First-principles data

Task: estimate the PBEsol result for Mg4SnSiO8 (F-43m) (remark: doubtful).
Answer: orientationally averaged effective hole mass (harmonic average) 3.393 m₀

Task: estimate the r2SCAN+rVV10 result for PbSrI (P4/nmm, no. 129).
Answer: magnetic moment 0.00 Bohr magnetons per atom

Task: estimate the PBE result for Pd2TeCl2 (Ibam).
Answer: volume 29.1 Å3/atom

Q: What does PBE give for B2 AlIr (P = 2.5 GPa)?
A: The calculated VBM–CBM gap is 0.00 eV.

Q: What does the Bethe-Salpeter equation (on r2SCAN's bands) give for ScTl2LiCl6 (Fm-3m, no. 225)?
A: The total oscillator strength per unit volume of the lowest-energy bright exciton is 2.09 per nm³, the exciton singlet–triplet splitting is 117.3 meV, the lowest bright exciton oscillator strength for optimally polarised light is 2.1 per nm³, the S1 exciton binding energy (BSE) is 1.258 eV and the energy separation from S1 to the first bright excitonic state is 363 meV.

Task: estimate the HSE06 result for Sr3MgNb2O9 (P-3m1).
Answer: calculated direct band gap 4.49 eV

Task: estimate the PBEsol result for NbMo (Pm-3m).
Answer: electrical resistivity at 300 K 4.1 uOhm cm

Q: What does PBE give for Cu2AgTi (I-4m2, no. 119) (same cell size and shape as TiAgAl2)?
A: The magnetic moment is 0.20 Bohr magnetons per atom.

Task: estimate the HSE06 result for TlCs2SbBr6 (Fm-3m, no. 225).
Answer: E_f -1.26 eV per atom

Q: What does SevenNet-l3i5 (machine-learned potential) give for Al4CuPt (I422, no. 97)?
A: The volume is 15.5 Å3/atom.

Q: What does PET-OMAD-S (machine-learned potential) give for ScAg2 (I4/mmm)?
A: The E_f is -0.33 eV per atom.

Q: What does r2SCAN+rVV10 give for InHg2Se3I (P21, no. 4)?
A: The energy above the convex hull of competing phases is 23 meV atom⁻¹.